{"compound": "K2TlUCl8", "space_group": "P2/m", "method": "r²SCAN+U", "E_hull [meV/atom]": 91, "crystallographic density D_x [g/cc]": 3.09}
{"compound": "ZnAl2Te2Se2", "space_group": "P1", "method": "r²SCAN+rVV10", "E_hull [meV/atom]": 17, "E_coh [eV/atom]": 3.55, "crystallographic density D_x [g/cc]": 4.67, "formation energy with SOC [eV/atom]": -0.741}
{"compound": "C8H20AlN3", "space_group": "P-1", "method": "r²SCAN+rVV10", "E_hull [meV/atom]": 210, "E_coh [eV/atom]": 4.08, "crystallographic density D_x [g/cc]": 1.20}
{"compound": "Ba8Ag2Sn", "space_group": "P1", "method": "r2SCAN", "E_hull [meV/atom]": 64, "E_coh [eV/atom]": 2.54, "crystallographic density D_x [g/cc]": 4.57, "formation energy with SOC [eV/atom]": -0.243}
{"compound": "C6H9NO3", "space_group": "Pca21", "method": "r²SCAN+rVV10", "E_hull [meV/atom]": 141, "E_coh [eV/atom]": 4.69, "crystallographic density D_x [g/cc]": 1.46}
{"compound": "TmTbNa2Se4", "space_group": "P2/m", "method": "r²SCAN+rVV10", "remark": "4f levels left out", "E_hull [meV/atom]": 1, "crystallographic density D_x [g/cc]": 5.77}
{"compound": "InCdRbCl6", "space_group": "P312", "method": "r²SCAN+rVV10", "E_hull [meV/atom]": 15, "E_coh [eV/atom]": 3.07, "crystallographic density D_x [g/cc]": 3.17}
{"compound": "C15H12O2S", "space_group": "P-1", "method": "r²SCAN+rVV10", "E_hull [meV/atom]": 219, "E_coh [eV/atom]": 5.16, "crystallographic density D_x [g/cc]": 1.47}